Calculated properties

rhombohedral YZr$_4$N$_2$ in R$\bar{3}$m, partner: sapphire(0001)
functional: r2SCAN
work of adhesion on sapphire(0001) (r2SCAN): 1.36 J m⁻²